At the r2SCAN level, Mo3B2 (P4/mbm) shows a ZPE-induced relative change in equilibrium volume of 0.51 % of volume, an average atomic volume at 300 K of 11.45 Å³/atom, a density at 300 K of 8.97 g/cm^3, a static bulk modulus of 313 GPa, a modulus of hydrostatic compression at a temperature of 0 K of 308 GPa and a modulus of hydrostatic compression at a temperature of 300 K of 304 GPa. Experimentally, it has a density of 9.07 g/cm³ (tetragonal, theoretical density from lattice).